DFT results

- UCo3 [R-3m]: DFT-r2SCAN energy above hull 10 meV/atom, cohesive energy 4.98 eV/atom, states at Fermi level 1.06 per eV per atom, unenhanced Sommerfeld coefficient 9.96 mJ/(mol K²), density 12.47 g/cm³, formation energy with spin-orbit coupling -0.097 eV/atom
- Ni3C [R-3c], -1% uniaxial strain along [11-20]: PBEsol+DMFT electronic heat capacity coefficient γ 8.708 mJ/(mol K²)
- α-Cu2P2O7: DFT-r2SCAN vibrational entropy (50 K) 14 J/(mol K), vibrational entropy (100 K) 51 J/(mol K), vibrational entropy (200 K) 124 J/(mol K), vibrational entropy (298 K) 189 J/(mol K), vibrational entropy (600 K) 337 J/(mol K), vibrational entropy (1000 K) 464 J/(mol K)
- MgPt3O6 [Cmmm]: DFT-PBEsol lowest optical phonon at the zone centre (negative if imaginary) 130.1 cm⁻¹, mean linear thermal expansion coefficient at 300 K 5.642 10⁻⁶/K, mean Grüneisen parameter at 300 K 1.322, heat capacity at constant pressure at 300 K 181.6 J/(mol K), entropy at 298.15 K 172.0 J/(mol K)
- NiRu4Ir7 [P-1]: DFT-r2SCAN energy above hull 35 meV/atom, cohesive energy 6.65 eV/atom, states at Fermi level 0.96 per eV per atom, unenhanced Sommerfeld coefficient 27.1 mJ/(mol K²), density 18.25 g/cm³, formation energy with spin-orbit coupling -0.018 eV/atom
- TiW [Amm2]: DFT-r2SCAN energy above hull 45 meV/atom, cohesive energy 6.33 eV/atom, states at Fermi level 0.96 per eV per atom, unenhanced Sommerfeld coefficient 4.52 mJ/(mol K²), density 11.97 g/cm³, formation energy with spin-orbit coupling 0.001 eV/atom
- La2Ni4GaAl [P-3m1]: DFT-r2SCAN energy above hull 15 meV/atom, cohesive energy 4.61 eV/atom, states at Fermi level 0.71 per eV per atom, unenhanced Sommerfeld coefficient 13.36 mJ/(mol K²), density 6.89 g/cm³
- melt-quenched amorphous Si0.857C0.143:H (30 at.% H, mass density 1.992 g cm⁻³): r2SCAN+rVV10 (remark: a learned potential made the glass; the alloy has partly unmixed) vibrational entropy at 300 K 1.92 k_B per atom, zero-point energy 128 meV/atom
- CoAgAs [P21/c]: a learned potential, harmonic, at constant volume, without any electrons' part, on a structure that the potential relaxed and DFT didn't harmonic heat capacity at 298 K by a learned potential 70.2 J/(mol K)
- tulameenite (FePt2Cu): DFT-r2SCAN energy above hull 21 meV/atom, cohesive energy 5.29 eV/atom, states at Fermi level 0.29 per eV per atom, unenhanced Sommerfeld coefficient 2.76 mJ/(mol K²), density 15.46 g/cm³, formation energy with spin-orbit coupling -0.289 eV/atom; vs lab value: density 15.6 g/cm³ (tulameenite, calculated from lattice constants, X-ray cell)
- SrRhPt2Ga4 [R-3m]: DFT-r2SCAN energy above hull 100 meV/atom, cohesive energy 4.46 eV/atom, states at Fermi level 0.48 per eV per atom, unenhanced Sommerfeld coefficient 9.04 mJ/(mol K²), density 9.73 g/cm³, formation energy with spin-orbit coupling -0.702 eV/atom
- Pr2NiMnO6 [P21/c]: r2SCAN+U, quasi-harmonic to first order, at constant pressure, with the electrons' part, if any heat capacity at constant pressure at 300 K by r2SCAN+U 199 J/(mol K)